Simulation summary

r2SCAN run on Mg₂CdZnO₄ (C2/m, No. 12) finished: unit cell volume = 504.6 Å³, number of formula units Z = 6
PET-MAD-S 1.6 (machine-learned potential) run on Ca3MoO6 (R-3) finished: unit cell volume (hexagonal axes, Z = 6) = 827.0 Å³